[r²SCAN] tetragonal NiPd9Cu2 (space group P4/mmm): log-log slope of magnetic moment versus volume = 2.64, modulus of hydrostatic compression = 179 GPa